DFT results

AlIn (R-3m); r2SCAN meta-GGA; conventional cell volume (hexagonal axes, 6 atoms): 127.9 Å³
CuV2O4 (Fd-3m); r2SCAN meta-GGA; conventional cell volume: 576.8 Å³; number of formula units Z: 8
AlPSe4 (I222, #23); r2SCAN+rVV10; conventional cell volume (Z = 2): 335.2 Å³; volume per atom: 27.93 Å³
rock-salt GeC (Fm-3m); DFT-LDA; conventional cell volume (Z = 4): 79.03 Å³
In2SeS (P2/m, #10); DFT (PBEsol); conventional cell volume: 193.1 Å³; number of formula units Z: 2
Rh2S3 (R-3c); vdW-DF; conventional cell volume (hexagonal axes, 30 atoms): 529.6 Å³
CoAlO3 (R-3, #148); SevenNet-l3i5 (machine-learned potential); conventional cell volume (hexagonal axes): 264.2 Å³; number of atoms in the cell: 30; volume per atom: 8.805 Å³
CsYHgF6 (P312, #149); r2SCAN meta-GGA; conventional cell volume (Z = 1): 201.9 Å³; volume per atom: 22.44 Å³
PtZn3 (P4/mmm, #123); r2SCAN meta-GGA; conventional cell volume (4 atoms): 57.18 Å³
Ba2SeTe (Pmmn, #59); SevenNet-0 (machine-learned potential); conventional cell volume (8 atoms): 320.2 Å³
Ta2W2Mo3 (C2/m, #12); DFT (PBEsol); conventional cell volume: 223.5 Å³; number of formula units Z: 2
Co2Cu2Al (I4/mmm); EAM (force field); conventional cell volume: 124.2 Å³; number of formula units Z: 2